Simulation summary

According to r2SCAN+U+rVV10, MnMoTeO6 [P21212] has a bulk modulus B0 of 68 GPa. At the r2SCAN+U+rVV10 level, NiI3 [No. 12] shows a NN Ni–I separation of 2.67 Å.